Calculated properties

Calculations on CuSr₂S₃ (Immm) with MACE-MPA-0 (machine-learned potential) yield a unit-cell volume (Z = 2) of 290.2 Å³ and a volume per atom of 24.18 Å³. Calculations on MgAs₂O₆ (C2/c) with HSE06 hybrid DFT yield a unit-cell volume (Z = 4) of 466.2 Å³ and a volume per atom of 12.95 Å³.